Computed values

1. ScSi2 (space group P6/mmm): DFT-HSE06 (remark: doubtful: it includes the strain energy of another functional's geometry) ΔE (vs. Cmcm phase) 169.4 meV/atom